Nb₂CN in P4/mmm / r2SCAN meta-GGA / cell volume (4 atoms) 43.95 Å³
CsTlF3 in C2/m / r2SCAN+rVV10 / cell volume (Z = 4) 424.6 Å³
Co₉Ag intermetallic in Amm2 / EAM (force field) / cell volume (Z = 2) 236.1 Å³
Pb₂SnZnTe₄ (lead tin zinc telluride) in P4/mmm / rSCAN / cell volume (8 atoms) 254.9 Å³
CsCl-type ZnAg / CHGNet 0.3.0 (machine-learned potential) / cell volume (Z = 1) 32.29 Å³
ThFe2CAs in Cmcm / r2SCAN meta-GGA / cell volume 307.0 Å³ / number of atoms in the cell 20 / volume per atom 15.35 Å³
Ca₆Ga₇O₁₆ (calcium gallium oxide) in I4̄3d / r2SCAN meta-GGA / cell volume (Z = 4) 1855 Å³
PaAuSi (protactinium gold silicide) in I4₁md / r2SCAN meta-GGA / cell volume 247.7 Å³ / number of atoms in the cell 12
BaRh2Cu3 in Cmcm / r2SCAN meta-GGA / cell volume (24 atoms) 438.2 Å³
CeNiCuGe₂ (cerium nickel copper germanide) in P4/nmm / r2SCAN meta-GGA / cell volume (Z = 2) 169.1 Å³
Ge₄SPoTe₂ in Fmm2 / HSE06 hybrid DFT / cell volume (32 atoms) 860.5 Å³ / volume per atom 26.89 Å³
Mg₄Rh₂SnGe (magnesium rhodium tin germanide) in P6̄m2 / PET-OMat-S (machine-learned potential) / cell volume 149.0 Å³ / number of formula units Z 1 / volume per atom 18.63 Å³
TiNb5Mn9Sn4Ge in I-4 / r2SCAN meta-GGA / cell volume (Z = 2) 653.6 Å³
SiSe₂ in P3̄m1 / optB86b-vdW / cell volume 65.10 Å³ / number of atoms in the cell 3 / volume per atom 21.70 Å³
RbNbSe₃ (rubidium niobium selenide) in Cmc2₁ / DFT (PBEsol) / cell volume 549.1 Å³ / number of atoms in the cell 20
Al₃GaP₃As in Pm / SCAN+rVV10 / cell volume 166.9 Å³ / number of formula units Z 1
TaMnNiRh₅ intermetallic in Pmmm / MACE-MPA-0 (machine-learned potential) / cell volume 113.6 Å³ / number of atoms in the cell 8
Cs₂BeBr₄ (cesium beryllium bromide) in P2₁/m / r2SCAN+rVV10 / cell volume (14 atoms) 495.5 Å³
Pb₂BiTaO₆ (lead bismuth tantalum oxide) in P4/mmm / r2SCAN meta-GGA / cell volume (Z = 1) 152.0 Å³
Fr₂TaCl₆ (francium tantalum chloride) in Fm3̄m / r2SCAN+SOC / cell volume (Z = 4) 1178 Å³
Sr₂TiNbO₆ (strontium titanium niobium oxide) in I4/m / DFT (PBE) / cell volume 255.5 Å³ / number of formula units Z 2
AgSn₂ intermetallic in Fm3̄m / HSE06 hybrid DFT / cell volume 307.0 Å³ / number of atoms in the cell 12
K2NiF4-type CoSr₂O₄ / r2SCAN+rVV10 / cell volume (14 atoms) 175.7 Å³ / volume per atom 12.55 Å³
ZrSi₃O₈ in Cmmm / rigid-ion Morse (force field) / cell volume (24 atoms) 226.0 Å³